- film of Sr2In2O5(100) on tetragonal BaTiO3(110): r2SCAN+rVV10 shortest interfacial contact distance 1.88 angstrom
- In2SnO5 (Cmcm, orthorhombic), p-type conduction: HSE06 + SOC Seebeck coefficient at 900 K and a carrier concentration of 1e+18 cm⁻³ 816 uV/K, Seebeck coefficient at 900 K and a carrier concentration of 1e+19 cm⁻³ 618 uV/K, Seebeck coefficient at 900 K and a carrier concentration of 1e+20 cm⁻³ 420 uV/K, Seebeck coefficient at 900 K and a carrier concentration of 1e+21 cm⁻³ 225 uV/K
- NaCaTaO4 (Cmcm, orthorhombic): r2SCAN electron effective mass along the b axis 0.54 m_e, electron effective mass along [001] 0.54 m_e, electron effective mass along the a axis 0.56 m_e
- film of Li3Sb(110) on Si(110): r2SCAN+rVV10 work per unit area to separate the interface into two free surfaces 1.45 J/m^2, shortest interfacial contact distance 2.52 angstrom, interface dipole -0.997 eV
- Ti4AlPN2 (P-6m2): r2SCAN aluminum electric field gradient (Vzz) -4.37 ×10²¹ V/m², quadrupole asymmetry parameter for aluminum 0.00, modulus of the aluminum nuclear quadrupole coupling e²Qq/h 15.5 MHz, highest-frequency Al NQR line 4.65 MHz, phosphorus electric field gradient (Vzz) -2.72 ×10²¹ V/m², quadrupole asymmetry parameter for phosphorus 0.00
- In2N (P-3m1): r2SCAN density ρ 6.90 g cm⁻³, ΔE vs. competing phases 261 meV per atom, cohesive energy 3.00 eV atom⁻¹, DOS at EF 0.24 per eV per atom
- Li2Ba2PuO6 (R-3m, rhombohedral): r2SCAN+U E_hull 30 meV per atom, density ρ 6.47 g cm⁻³
- film of In2O3(110) on cubic HfO2(110): r2SCAN+rVV10 work per unit area to separate the interface into two free surfaces 3.03 J/m^2, shortest interfacial contact distance 2.09 angstrom, interface dipole -0.0959 eV